DFT results

1. Mg2AgIn in Fm-3m: DFT (r2SCAN) volume of the conventional unit cell (Z = 4) 321.4 Å³
2. Ga3AlNAs3 in Pmm2: HISS volume of the conventional unit cell 152.8 Å³, number of formula units Z 1, volume per atom 19.10 Å³
3. NbBSe in R-3m: r2SCAN+rVV10 volume of the conventional unit cell (hexagonal axes, 18 atoms) 272.4 Å³
4. NbPtIn in P-62m: PET-OMAD-S (machine-learned potential) volume of the conventional unit cell 156.2 Å³, number of atoms in the cell 9
5. YScInAl in F-43m: MACE-MPA-0 (machine-learned potential) volume of the conventional unit cell 376.6 Å³, number of formula units Z 4, volume per atom 23.54 Å³
6. Li2Pb in I4/mmm: DFT (r2SCAN) volume of the conventional unit cell (6 atoms) 119.0 Å³
7. Hg2RuBr8 in P-1: r2SCAN+rVV10 volume of the conventional unit cell (11 atoms) 328.8 Å³
8. Re2CuAl in Pmmm: MACE-MPA-0 (machine-learned potential) volume of the conventional unit cell (4 atoms) 56.27 Å³
9. α-cristobalite GeO2 in P41212: hybrid DFT (HSE06) volume of the conventional unit cell (Z = 4) 187.3 Å³, volume per atom 15.61 Å³
10. Ca5La6PdGa18O6S36 in P1: hybrid DFT (HSE06) volume of the conventional unit cell 1589 Å³, number of formula units Z 1
11. K3PuI6 in P2_1/c: r2SCAN+U volume of the conventional unit cell (20 atoms) 911.8 Å³
12. NbSeBr in P-1: DFT (r2SCAN) volume of the conventional unit cell 306.4 Å³, number of atoms in the cell 12, volume per atom 25.53 Å³